r²SCAN predicts that intermetallic Mg7Au2In [No. 139] has a states at Fermi level with spin-orbit coupling of 0.33 per eV per atom.
r²SCAN gives intermetallic BaPtGa4 [No. 51] a states at Fermi level with spin-orbit coupling of 0.27 per eV per atom.
r²SCAN predicts that the lanthanum iridium antimonide La4IrSb [No. 11] has a states at Fermi level with spin-orbit coupling of 0.86 per eV per atom.
r²SCAN predicts that RhPt3B [Immm] has a states at Fermi level with spin-orbit coupling of 0.84 per eV per atom and a cohesive energy with spin-orbit coupling of 5.49 eV/atom.
r²SCAN gives Sc2Pt2GeSi3 [No. 8] a states at Fermi level with spin-orbit coupling of 0.25 per eV per atom.
r²SCAN predicts that intermetallic Li6Au5Zn [No. 12] has a states at Fermi level with spin-orbit coupling of 0.24 per eV per atom.
r²SCAN predicts that intermetallic La8IrZn2 [No. 12] has a states at Fermi level with spin-orbit coupling of 0.85 per eV per atom and a cohesive energy with spin-orbit coupling of 3.93 eV/atom.
r2SCAN+rVV10 gives Ag2AuSiTe4 [No. 121] a states at Fermi level with spin-orbit coupling of 0.58 per eV per atom.
r²SCAN predicts that intermetallic Y2Cu3AuGa4 [No. 115] has a states at Fermi level with spin-orbit coupling of 0.42 per eV per atom.
r²SCAN gives the yttrium platinum tin silicide Y2Pt4SnSi3 [No. 115] a states at Fermi level with spin-orbit coupling of 0.50 per eV per atom.
r²SCAN predicts that MgNiRhSn [F-43m] has a states at Fermi level with spin-orbit coupling of 0.67 per eV per atom.
r²SCAN predicts that the strontium silver gold phosphide Sr2AgAuP2 [No. 187] has a states at Fermi level with spin-orbit coupling of 0.011 per eV per atom.
r²SCAN gives HfTa2N [P4/nmm] a states at Fermi level with spin-orbit coupling of 0.57 per eV per atom and a cohesive energy with spin-orbit coupling of 7.37 eV/atom.
r²SCAN predicts that intermetallic La2Pt3Ga2 [No. 63] has a states at Fermi level with spin-orbit coupling of 0.43 per eV per atom.
r²SCAN predicts that the strontium copper gold phosphide Sr2CuAuP2 [No. 187] has a states at Fermi level with spin-orbit coupling of 0.09 per eV per atom.
r²SCAN gives the lithium protactinium titanium sulfide Li2PaTiS4 [No. 10] a states at Fermi level with spin-orbit coupling of 0.04 per eV per atom.